| formula | space group | method | remark | magnetic moment [μB/formula unit] |
|---|---|---|---|---|
| Rh12RuFe3 | P4/mmm | r2SCAN meta-GGA | - | 3.96 |
| BiSb2Te3 | P-3m1 | r2SCAN+D4 | - | 0.00 |
| As2S3 (arsenic trisulfide) | Pnma | HSE06+D3 | - | 0.00 |
| FeCa2LiN2 | P42/mnm | r2SCAN meta-GGA | - | 0.00 |
| Al9Mg7Cu9Te25 | P1 | r2SCAN meta-GGA | - | 0.00 |
| SrO2 (strontium peroxide) | C2/c | r2SCAN+rVV10 | - | 0.00 |
| In2Cs2O3 | R32 | r2SCAN+rVV10 | - | 0.00 |
| AlRe3O12 (aluminum perrhenate) | C2/c | r2SCANh | - | 0.00 |
| Pb4Sn2Ta2O13 | Imm2 | r2SCAN+rVV10 | - | 0.00 |
| Co6BPb2 | P-62m | vdW-DF-cx | another spin order may be lower | 6.47 |
| AlGaMn4P4 | C2/m | r2SCAN meta-GGA | another spin order may be lower | 7.58 |
| CsNbOBr4 | C2 | HSEsol | - | 0.00 |